Calculated properties

Crystal & Theory & Remark & Result \\
\hline
melt-quenched amorphous 66.7SiO₂-20B₂O₃-13.3K₂O (mol%) & r2SCAN+rVV10 & a learned potential made the glass & harmonic vibrational heat capacity per unit mass at 100 K 0.322 J/(g K); harmonic vibrational heat capacity per unit mass at 150 K 0.461 J/(g K); harmonic vibrational heat capacity per unit mass at 200 K 0.577 J/(g K); harmonic vibrational heat capacity per unit mass at 250 K 0.677 J/(g K); harmonic vibrational heat capacity per unit mass at room temperature 0.762 J/(g K); harmonic vibrational heat capacity per unit mass at 400 K 0.896 J/(g K) \\
melt-quenched amorphous 60ZnO-20SiO₂-20WO₃ (mol%) & r2SCAN+rVV10 & a learned potential made the glass & harmonic vibrational heat capacity per unit mass at 100 K 0.206 J/(g K); harmonic vibrational heat capacity per unit mass at 150 K 0.291 J/(g K); harmonic vibrational heat capacity per unit mass at 200 K 0.354 J/(g K); harmonic vibrational heat capacity per unit mass at 250 K 0.403 J/(g K); harmonic vibrational heat capacity per unit mass at room temperature 0.440 J/(g K); harmonic vibrational heat capacity per unit mass at 400 K 0.493 J/(g K) \\
melt-quenched amorphous As₂₇Ge₁₉Te₄₀Se₁₄ & r2SCAN+rVV10 & a learned potential made the glass & harmonic vibrational heat capacity per unit mass at 500 K 0.255 J/(g K); harmonic vibrational heat capacity per unit mass at 600 K 0.257 J/(g K) \\
amorphous Nb65La18Bi12Si5 oxide & r2SCAN+rVV10 & a learned potential made the glass & harmonic vibrational heat capacity per unit mass at 500 K 0.478 J/(g K); harmonic vibrational heat capacity per unit mass at 600 K 0.494 J/(g K) \\
melt-quenched amorphous 79SnO₂-13SiO₂-8ZnO (mol%) & r2SCAN+rVV10 & a learned potential made the glass & harmonic vibrational heat capacity per unit mass at 500 K 0.479 J/(g K); harmonic vibrational heat capacity per unit mass at 600 K 0.497 J/(g K) \\
a-Cu₅₈Zr₄₂ & r²SCAN & a learned potential made the glass & harmonic vibrational heat capacity per unit mass at 100 K 0.229 J/(g K); harmonic vibrational heat capacity per unit mass at 150 K 0.278 J/(g K); harmonic vibrational heat capacity per unit mass at 200 K 0.299 J/(g K); harmonic vibrational heat capacity per unit mass at 250 K 0.310 J/(g K); harmonic vibrational heat capacity per unit mass at room temperature 0.317 J/(g K); harmonic vibrational heat capacity per unit mass at 400 K 0.323 J/(g K) \\
a-Co₆₀Fe₂₁Nb₁₂Ta₇ & r²SCAN & a learned potential made the glass & harmonic vibrational heat capacity per unit mass at 100 K 0.206 J/(g K); harmonic vibrational heat capacity per unit mass at 150 K 0.270 J/(g K); harmonic vibrational heat capacity per unit mass at 200 K 0.301 J/(g K); harmonic vibrational heat capacity per unit mass at 250 K 0.318 J/(g K); harmonic vibrational heat capacity per unit mass at room temperature 0.328 J/(g K); harmonic vibrational heat capacity per unit mass at 400 K 0.338 J/(g K) \\
melt-quenched amorphous 58.7Al₂O₃-41.3SrO (mol%) & r2SCAN+rVV10 & a learned potential made the glass & harmonic vibrational heat capacity per unit mass at 100 K 0.238 J/(g K); harmonic vibrational heat capacity per unit mass at 150 K 0.367 J/(g K); harmonic vibrational heat capacity per unit mass at 200 K 0.474 J/(g K); harmonic vibrational heat capacity per unit mass at 250 K 0.561 J/(g K); harmonic vibrational heat capacity per unit mass at room temperature 0.629 J/(g K); harmonic vibrational heat capacity per unit mass at 400 K 0.723 J/(g K) \\
melt-quenched amorphous Al₀.₃₈Si₀.₃₁B₀.₁₆Mg₀.₁₅O₀.₉₆₂N₀.₄₁₂ & r2SCAN+rVV10 & a learned potential made the glass & harmonic vibrational heat capacity per unit mass at 500 K 1.03 J/(g K); harmonic vibrational heat capacity per unit mass at 600 K 1.10 J/(g K) \\
amorphous Al64Na26Si10 oxide & r2SCAN+rVV10 & a learned potential made the glass & harmonic vibrational heat capacity per unit mass at 500 K 1.03 J/(g K); harmonic vibrational heat capacity per unit mass at 600 K 1.08 J/(g K) \\
melt-quenched amorphous Si₅₇C₈H₃₅ (ρ = 2.213 g/cm³) & r2SCAN+rVV10 & a learned potential made the glass; the alloy has partly unmixed & harmonic vibrational heat capacity per unit mass at 100 K 0.342 J/(g K); harmonic vibrational heat capacity per unit mass at 150 K 0.523 J/(g K); harmonic vibrational heat capacity per unit mass at 200 K 0.668 J/(g K); harmonic vibrational heat capacity per unit mass at 250 K 0.777 J/(g K); harmonic vibrational heat capacity per unit mass at room temperature 0.862 J/(g K); harmonic vibrational heat capacity per unit mass at 400 K 0.980 J/(g K) \\
melt-quenched amorphous 63.4TiO₂-24.2Nb₂O₅-12.4SiO₂ (mol%) & r2SCAN+rVV10 & a learned potential made the glass & harmonic vibrational heat capacity per unit mass at 100 K 0.222 J/(g K); harmonic vibrational heat capacity per unit mass at 150 K 0.347 J/(g K); harmonic vibrational heat capacity per unit mass at 200 K 0.446 J/(g K); harmonic vibrational heat capacity per unit mass at 250 K 0.522 J/(g K); harmonic vibrational heat capacity per unit mass at room temperature 0.580 J/(g K); harmonic vibrational heat capacity per unit mass at 400 K 0.657 J/(g K) \\
amorphous Fe55Co34B11 & r²SCAN & a learned potential made the glass & harmonic vibrational heat capacity per unit mass at 100 K 0.235 J/(g K); harmonic vibrational heat capacity per unit mass at 150 K 0.327 J/(g K); harmonic vibrational heat capacity per unit mass at 200 K 0.378 J/(g K); harmonic vibrational heat capacity per unit mass at 250 K 0.408 J/(g K); harmonic vibrational heat capacity per unit mass at room temperature 0.427 J/(g K); harmonic vibrational heat capacity per unit mass at 400 K 0.449 J/(g K) \\
melt-quenched amorphous Ge₂₀Te₅₈S₂₂ & r2SCAN+rVV10 & a learned potential made the glass & harmonic vibrational heat capacity per unit mass at 100 K 0.187 J/(g K); harmonic vibrational heat capacity per unit mass at 150 K 0.217 J/(g K); harmonic vibrational heat capacity per unit mass at 200 K 0.232 J/(g K); harmonic vibrational heat capacity per unit mass at 250 K 0.241 J/(g K); harmonic vibrational heat capacity per unit mass at room temperature 0.247 J/(g K); harmonic vibrational heat capacity per unit mass at 400 K 0.253 J/(g K) \\
a-Fe₆₁Co₂₇B₁₂ & r²SCAN & a learned potential made the glass & harmonic vibrational heat capacity per unit mass at 100 K 0.232 J/(g K); harmonic vibrational heat capacity per unit mass at 150 K 0.326 J/(g K); harmonic vibrational heat capacity per unit mass at 200 K 0.379 J/(g K); harmonic vibrational heat capacity per unit mass at 250 K 0.411 J/(g K); harmonic vibrational heat capacity per unit mass at room temperature 0.431 J/(g K); harmonic vibrational heat capacity per unit mass at 400 K 0.454 J/(g K) \\
a-W₉₀Si₁₀ & r²SCAN & a learned potential made the glass; some cells are partly ordered & harmonic vibrational heat capacity per unit mass at 500 K 0.145 J/(g K); harmonic vibrational heat capacity per unit mass at 600 K 0.146 J/(g K) \\